Cd(BH4)2 [P42nm] | r2SCAN | E_above_hull 34 meV atom⁻¹ | crystal binding energy relative to isolated atoms 2.95 eV per atom | volumetric mass density 2.26 g/cm3
TlZn₄Sb₃O₁₂ [R3, No. 146] | r2SCAN | E_above_hull 0.0 meV atom⁻¹ | crystal binding energy relative to isolated atoms 4.05 eV per atom | volumetric mass density 6.71 g/cm3 | formation enthalpy with spin-orbit coupling -1.552 eV per atom
NaInThCl₆ [P3̄1c, No. 163] | r2SCAN+rVV10 | E_above_hull 57 meV atom⁻¹ | crystal binding energy relative to isolated atoms 4.09 eV per atom | volumetric mass density 3.39 g/cm3 | formation enthalpy with spin-orbit coupling -2.089 eV per atom
Tl₂HgNpCl₈ [P2/m, No. 10] | r2SCAN+U | E_above_hull 29 meV atom⁻¹ | volumetric mass density 4.62 g/cm3